DFT results

- trigonal Mo$_2$Si$_2$Te$_7$ (space group P312): r²SCAN+D4 mean atomic volume 31.1 Å3/atom
- LiRaPO4 (space group P31c): r2SCAN valence-band hole effective mass within the ab plane 4.0 mₑ, m$_h$* (∥ c) 1.7 mₑ
- Sr8CuGa2 (space group C2/m): r2SCAN B$_0$ 18 GPa
- tetragonal CoNi$_2$ (space group I4/mmm): r²SCAN + SOC spin magnetization 1.18 T
- TiTa2Ir (space group Ama2): r2SCAN bandwidth of hyperbolic dispersion 0.00 eV, interband ε$_2$ averaged over 800–2500 nm 47
- hexagonal Zr$_5$AgSn$_3$ (space group P6$_3$/mcm), Au$_{\mathrm{Ag}}$ defect, 1 out of 4: HSE06 (remark: doubtful: it includes the strain energy of another functional's geometry) substitutional energy -0.84 eV
- monoclinic Co(NO$_3$)$_2$·2H$_2$O (space group P2$_1$/c): r²SCAN+U+rVV10 calculated energy band gap 3.31 eV
- rhombohedral PdAu$_2$Zn$_2$ (space group R$\bar{3}$m): PBEsol + SOC plasma frequency 6.6 eV, root-mean-square Fermi velocity 1.10 ×10⁶ m/s, sum of the spin-up and spin-down DOS at the Fermi energy 0.21 per eV per atom, Eliashberg coupling constant λ 0.28, λ$_{tr}$ 0.32, phonon energy at 50% of the integrated transport EPC strength λ$_{tr}$ 6.1 meV
- tetragonal ordered Ir$_2$NiAl$_{0.5}$In$_{2.5}$ (space group I4/mmm): HSE06 calculated energy band gap 0.00 eV
- BaZn2Ga2 (space group I4/mmm): r2SCAN product of resistivity and electron mean free path along the least favourable axis 14.9 ×10⁻¹⁶ Ω m²
- monoclinic V$_2$O$_3$F (space group C2): r²SCAN+U nearest-neighbour bond length d(V–O) 1.74 Å, nearest-neighbour bond length d(V–F) 2.01 Å
- orthorhombic YbAgSb (space group Pnma): r2SCAN ε$_2$ at 0.5 eV excluding the intraband (Drude) term 14, ε$_2$ at 0.75 eV excluding the intraband (Drude) term 16, ε$_2$ at 1 eV excluding the intraband (Drude) term 11, ε$_2$ at 1.25 eV excluding the intraband (Drude) term 7.8, ε$_2$ at 1.5 eV excluding the intraband (Drude) term 7.4, ε$_2$ at 2 eV excluding the intraband (Drude) term 10
- Zn3Fe8GaO16 (space group Pm): r²SCAN+U bulk/shear modulus ratio 2.51, longitudinal sound velocity v$_L$ 7.28 km/s, transverse sound velocity 3.71 km/s, Debye-averaged speed of sound 4.16 km/s, Θ$_D$ 562 K, κ$_{ph}$,min 1.7 W/mK
- Sr2FeSnO6 (space group P4/mmm, #123): r²SCAN+U PDOS(E$_F$) of strontium 4d orbitals per eV per atom of Sr 0.002, PDOS(E$_F$) of iron 3d orbitals per eV per atom of Fe 0.27, PDOS(E$_F$) of tin 5s orbitals per eV per atom of Sn 0.009, PDOS(E$_F$) of tin 5p orbitals per eV per atom of Sn 0.026, PDOS(E$_F$) of oxygen 2p orbitals per eV per atom of O 0.17
- C16H32Cl2Ga2N2O2 (space group P-1): r²SCAN+rVV10 density of states effective mass for electrons 8.4 mₑ, effective density of states in the conduction band at 300 K 6.1e+20 cm⁻³, energy separation to the next conduction band 0.14 eV, hole effective mass m$_h$* 12 mₑ, hole density-of-states effective mass 10 mₑ, hole effective density of states (Nv) at 300 K 8.3e+20 cm⁻³
- rutile GeO$_2$, (F$_{\mathrm{O}}$–N$_{\mathrm{O}}$) defect complex: PBE0 (remark: F_O–N_O(+4) may not be converged) metastable transition level (5+/4+) above E$_v$ 0.41 eV
- rhombohedral ordered Mg$_{0.6}$Hg$_{0.4}$Te (space group R3m), at a pressure of 4 GPa: TASK calculated lowest direct bandgap 1.390 eV
- AlAsS2 (space group P2/c): LDA density of states N(E) averaged over approximately E$_F$ ± 0.2 eV 0.166 states/eV per atom
- tetragonal Ba$_2$AgSbO$_6$ (space group I4/m): N12 calculated energy band gap 0.79 eV
- Cd3BeS4 (space group I-42m), Li on Cd's site, site 2a at 0 0 0: r²SCAN with HSE06 band edges photoluminescence linewidth at 300 K for recombination of a conduction-band electron with the defect in charge state 0 0.43 eV
- ZrTiO4 (space group P2/c): r2SCAN electron polaron coupling constant α 3.21, polaron binding energy for electrons 275 meV, α$_h$ 2.82, hole polaron binding energy 240 meV
- trigonal BiSI (space group P3m1): LDA calculated energy band gap 1.70 eV [experiment: BiSI (Pnma): optical gap = 1.64 eV (optical absorption)]
- monoclinic Nb$_2$O$_2$(Se$_2$O$_5$)(SeO$_3$)$_2$ (space group Pc), O$_{\mathrm{i}}$ defect, at the allowed chemical potentials that minimize its formation energy: r²SCAN with HSE06 band edges (remark: further charges may be stable) formation energy at the VBM for charge state 0 1.81 eV, formation energy at the VBM for charge state -2 6.12 eV
- wurtzite AlN (space group P63mc), Si on Al's site next to Ti on Al's site: r2SCAN double donor level (2+/+) above E$_v$ 2.58 eV, donor level (+/0) above E$_v$ 3.82 eV, acceptor level (0/−) above E$_v$ 4.83 eV
- Rb2Th2Te5 (space group Cmce): r²SCAN+rVV10 crystal density 6.33 g/cc, ΔE vs. competing phases -4 meV/atom, crystal binding energy relative to isolated atoms 4.44 eV/atom
- PdGeS (space group Pca21): r2SCAN ⟨ε$_∞$⟩ 21.97
- Ca4AuCu (space group I422), +2% biaxial strain in the (001) plane: vdW-DF3-opt2 mean atomic volume 28.7 Å3/atom
- monoclinic ZrSe$_3$ (space group P2$_1$/m), +2% (001) biaxial strain: r²SCAN+D3(BJ) median optical excitation energy 4.362 eV, ΔE vs. the undeformed cell 7.042 meV/atom, mean biaxial stress (tension positive) 2.332 GPa
- tetragonal Mo$_2$RhPd (space group P4/mmm): r2SCAN spectral reflectance R(λ) at 450 nm 66 %, spectral reflectance R(λ) at 550 nm 66 %, spectral reflectance R(λ) at 633 nm 67 %, spectral reflectance R(λ) at 650 nm 67 %
- K3FeV2O8 (space group P-3m1): r²SCAN+U electric field gradient V$_{zz}$ at Fe -0.37 ×10²¹ V/m², η$_Q$(Fe) 0.00, electric field gradient V$_{zz}$ at V -2.86 ×10²¹ V/m², η$_Q$(V) 0.00, V NQCC (absolute value) 3.59 MHz, highest nuclear quadrupole resonance frequency of vanadium 0.770 MHz
- gamma-P$_3$N$_5$ (space group Imm2), holes in the valence band: HSE06 + SOC Seebeck coefficient S at T = 900 K and doping concentration 1e+18 cm⁻³ 767 uV/K, Seebeck coefficient S at T = 900 K and doping concentration 1e+19 cm⁻³ 569 uV/K, Seebeck coefficient S at T = 900 K and doping concentration 1e+20 cm⁻³ 371 uV/K, Seebeck coefficient S at T = 900 K and doping concentration 1e+21 cm⁻³ 178 uV/K
- orthorhombic Tb$_2$Ni$_2$Al (space group Immm): r2SCAN ε$_1$ at 633 nm -1.3, imaginary part of the relative permittivity at 633 nm 19